First-principles data

When Pb6Te5 in C2/m is calculated with r2SCAN with spin-orbit coupling, the inversion energy by r2SCAN (negative if inverted) is -0.27 eV.
When the MgAg2Cu (100) surface in I4/mmm (8.0 Å thin film) is calculated with r2SCAN+D3(BJ), the work function is 4.06 eV.
When LaPd2Al2 in I4/mmm is calculated with r2SCAN, the absorption of a small sphere in water (400 to 700 nm) is 36 μm²/μm³ and the absorption of a small sphere in water (700 to 1350 nm) is 3.9 μm²/μm³.
We ran r2SCAN shifted to the HSE06 gap on Na2Cm2Ti3O10 in I4/mmm and found that its refractive index at 589 nm (across c) is 2.19 and its refractive index at 589 nm (along c) is 2.22.
When InIrF6 in C2/m is calculated with r2SCAN+rVV10, the mean Bader charge (In) is 2.22 e, the mean Bader charge (Ir) is 1.78 e and the mean Bader charge (F) is -0.67 e.
We ran r2SCAN with HSE06 band edges on Ba vacancy in BaZn(CO3)F2 in P63/m and found that its zero phonon line (electron capture at charge -1) is 5.45 eV, its relaxation energy (electron capture at charge -1) is 1.24 eV, its mean phonon energy (electron capture at charge -1) is 71 meV, its lower bound on the Huang Rhys factor (electron capture at charge -1) is 17.4, its classical barrier to nonradiative capture (electron capture at charge -1) is 3.55 eV and its emission peak if radiative (electron capture at charge -1) is 4.20 eV.
When Zn2Sn3O8 in P63mc is calculated with HSE06, the net magnetic moment is 0.00 μB/atom.
We ran r2SCAN on ScAgZnSn in Pmmm and found that its permittivity at 633 nm (ε1) is -1.8 and its permittivity at 633 nm (ε2) is 20.
We ran PBEsol+DMFT on Co8Cu in I4/mmm and found that its largest lasting moment of a d shell in the paramagnet is 0.910 μB, its largest instantaneous moment of a d shell is 1.658 μB and its mass enhancement of the quasiparticles is 2.550.
We ran WC on NiAl2 in Immm and found that its theoretical band gap is 0.00 eV.
When TiNb3Mn8 in Cm is calculated with r2SCAN, the plasma frequency is 1.54 eV, the rms Fermi velocity is 1.41 ×10⁵ m/s, the resistivity times mean free path is 32.8 ×10⁻¹⁶ Ω m², the lowest plasma frequency is 1.33 eV, the highest plasma frequency is 1.66 eV and the resistivity times mean free path along best axis is 29.4 ×10⁻¹⁶ Ω m².
We ran r2SCAN on Tl3ThF7 in Cm and found that its hole mass (at 7° from c) is 1.8 m_e, its hole mass (along b) is 5.4 m_e and its hole mass (at 7° from the normal to the bc plane) is 12 m_e.
We ran r2SCAN on the Zr5N2 (20-1) surface in C2/c (outermost layer a half layer of N, subsurface 2 Zr) and found that its work function is 4.23 eV.
We ran r2SCAN+rVV10 on a Ni2Si (101) (Pnma)/AlP (110) (F-43m) stack and found that its shortest distance across is 2.16 Å and its interface dipole is 0.180 eV.
When GeSi5N8 in F-43m is calculated with GLLB-SC, the mean electron effective mass is 0.40 m_e.
When the Au2Ag3 (0001) surface in R-3m (11.8 Å thin film) is calculated with LDA, the density of states within about 0.2 eV of the Fermi level is 0.286 states/eV per atom.